First-principles data

Within HSE06, Ba2FeHfO6 (#225) is found to have a sizes of the largest moments within atomic spheres (Fe) of 3.68 μB.

Within HSE06, CsCdCo2Br8 (#148) is found to have a sizes of the largest moments within atomic spheres (Co) of 2.69 μB and a sizes of the largest moments within atomic spheres (Br) of 0.19 μB.

Within HSE06, CsRb2CuCl5 (#72) is found to have a sizes of the largest moments within atomic spheres (Cu) of 0.69 μB.

Within HSE06, TlAg2CuF8 (#82) is found to have a sizes of the largest moments within atomic spheres (Cu) of 0.81 μB and a sizes of the largest moments within atomic spheres (Ag) of 0.57 μB.

CaMnCl4 (#10) was studied in HSE06, where its sizes of the largest moments within atomic spheres (Mn) equals 4.52 μB.

Within HSE06, Li6NiBr8 (#225) is found to have a sizes of the largest moments within atomic spheres (Ni) of 1.66 μB.

Within HSE06, KCrP2O7 (#14) is found to have a sizes of the largest moments within atomic spheres (Cr) of 2.43 μB.

Within HSE06, Mg2CrWO6 (P21/c) is found to have a sizes of the largest moments within atomic spheres (Cr) of 2.51 μB and a sizes of the largest moments within atomic spheres (W) of 0.43 μB.

Within HSE06, Cu3MnO6 (#65) is found to have a sizes of the largest moments within atomic spheres (Mn) of 3.40 μB, a sizes of the largest moments within atomic spheres (Cu) of 1.08 μB and a sizes of the largest moments within atomic spheres (O) of 0.32 μB.

CuV3O8 (#8) was studied in HSE06, where its sizes of the largest moments within atomic spheres (Cu) equals 0.76 μB and its sizes of the largest moments within atomic spheres (V) equals 0.53 μB.

LiTlNbF6 (#163) was studied in HSE06, where its sizes of the largest moments within atomic spheres (Nb) equals 0.50 μB.

Within HSE06, Na3WF7 (Cm) is found to have a sizes of the largest moments within atomic spheres (W) of 0.98 μB.

Y5Nb2O12 (#12) was studied in HSE06, where its sizes of the largest moments within atomic spheres (Nb) equals 0.20 μB.

Within HSE06, K2NaRuCl6 (C2/m) is found to have a sizes of the largest moments within atomic spheres (Ru) of 0.77 μB.

Ca3Fe5Sn3O16 (#6) was studied in HSE06, where its sizes of the largest moments within atomic spheres (Fe) equals 4.06 μB and its sizes of the largest moments within atomic spheres (O) equals 0.29 μB.

Within HSE06, Sr2YAlCr2O7 (Ima2) is found to have a sizes of the largest moments within atomic spheres (Cr) of 2.80 μB.

SrLaFeRuO6 (#7) was studied in HSE06, where its sizes of the largest moments within atomic spheres (Fe) equals 3.97 μB, its sizes of the largest moments within atomic spheres (Ru) equals 1.18 μB and its sizes of the largest moments within atomic spheres (O) equals 0.18 μB.

Within HSE06, Mn(SO4)Cl (#15) is found to have a sizes of the largest moments within atomic spheres (Mn) of 3.39 μB.

Sr7Mn7O20 (#10) was studied in HSE06, where its sizes of the largest moments within atomic spheres (Mn) equals 3.12 μB.

Within HSE06, Ca4Y3ScTe8 (#166) is found to have a sizes of the largest moments within atomic spheres (Sc) of 0.31 μB.

Within HSE06, PaSe2S (#11) is found to have a sizes of the largest moments within atomic spheres (Pa) of 0.19 μB.

Within HSE06, SrMn2CrF8 (#65) is found to have a sizes of the largest moments within atomic spheres (Mn) of 4.27 μB and a sizes of the largest moments within atomic spheres (Cr) of 3.18 μB.

Ba4Ag6F19 (#197) was studied in HSE06, where its sizes of the largest moments within atomic spheres (Ag) equals 0.52 μB and its sizes of the largest moments within atomic spheres (F) equals 0.13 μB.

RaCoF6 (#12) was studied in HSE06, where its sizes of the largest moments within atomic spheres (Co) equals 0.93 μB.